First-principles data

Task: estimate the r²SCAN result for the largely disordered PdSc–a-Al2O3 interface, interfacial oxygen 4.5 nm⁻² (remark: a learned potential made the glass).
Answer: vacuum work function of the separated metal slab 3.337 eV

Q: What does r²SCAN give for crystalline Ta3TiN4 on amorphous HfSiO4 with 4.5 O/nm² between them (remark: a learned potential made the glass)?
A: The vacuum work function of the separated metal slab is 5.600 eV.

Task: estimate the r²SCAN result for the crystalline HfW–a-Al2O3 interface (remark: a learned potential made the glass).
Answer: vacuum work function of the separated metal slab 4.148 eV and unrelaxed W_sep 3.620 J/m2

Q: What does r²SCAN give for the crystalline Zr3HfN4–a-ZrO2 interface, interfacial oxygen 7 nm⁻² (remark: a learned potential made the glass)?
A: The vacuum work function of the separated metal slab is 5.045 eV.

Task: estimate the r²SCAN result for the crystalline Mo–a-ZrO2 interface, interfacial oxygen 4.5 nm⁻² (remark: a learned potential made the glass).
Answer: vacuum work function of the separated metal slab 5.254 eV and unrelaxed W_sep 2.640 J/m2

Q: What does r²SCAN give for the Os3Ta–a-HfO2 interface (remark: a learned potential made the glass)?
A: The vacuum work function of the separated metal slab is 4.49 eV and the unrelaxed W_sep is 2.68 J/m2.